According to PBE force theorem, mean field, trigonal I1 Mn2 P1 (space group P$\bar{3}$m1, No. 164) (transition: Néel) has a Néel temperature in the mean-field approximation (force theorem) of 855 K.

According to PBE force theorem, mean field, tetragonal Cl6 Mn1 Pd1 Rb2 (space group P4/mmm, No. 123) (transition: Néel) has a Néel temperature in the mean-field approximation (force theorem) of 579 K.

At the PBE force theorem, mean field level, orthorhombic As2 Ba1 Cu2 Fe1 (space group Cmcm, No. 63) (transition: Néel) shows a Néel temperature in the mean-field approximation (force theorem) of 541 K.

According to PBE force theorem, mean field, Cr2CCl2 (space group P-3m1) (transition: Néel) has a Néel temperature in the mean-field approximation (force theorem) of 1887 K.